Simulation summary

| crystal | symmetry | method | remark | result |
|---|---|---|---|---|
| BiSbO4 | No. 65 | DFT (PBEsol) | - | volume of the unit cell 171.6 Å³; number of formula units Z 2 |
| Sr2FePbO6 | I4/m | DFT (r2SCAN) | not the ground state | volume of the unit cell (20 atoms) 262.9 Å³; volume per atom 13.14 Å³ |